Computed values

Crystal  Space group  Case  Functional  Phonon-limited electrical resistivity at 300 K (r2SCAN, including any spin-orbit correction) [uOhm cm]  r2SCAN electron mean free path at 300 K, including any spin-orbit correction [nm]
Y3RuCu2  P-3m1  spin-orbit: if heavy  phonons alone in r2SCAN, at 300 K  18.18  6.4